Computed values

crystal & symmetry & system & method & remark & result \\
\hline
CaPtGe & No. 14 & - & r²SCAN & - & N_3d(E_F) of Ca in states/(eV·Ca atom) 0.14; N_5d(E_F) of Pt in states/(eV·Pt atom) 0.13; N_4s(E_F) of Ge in states/(eV·Ge atom) 0.029; N_4p(E_F) of Ge in states/(eV·Ge atom) 0.20 \\
BaPbHf2O6 & Pmm2 & - & GGA-PBEsol & - & ΔE_f -3.09 eV per atom \\
amorphous Hf2Si2O5N2 & - & B on Si's site & HSE & this method missed its lab check in oxides; a learned potential made the glass; only 2 of 6 sites gave a value & SD of vertical charge transition level from E_VBM across defect sites (q: -1 → 0) 0.22 eV \\
PdNi₂AsTe & No. 11 & - & AM05 & - & electronic DOS in a window of about ±0.2 eV centered on the Fermi energy 0.684 states/eV per atom \\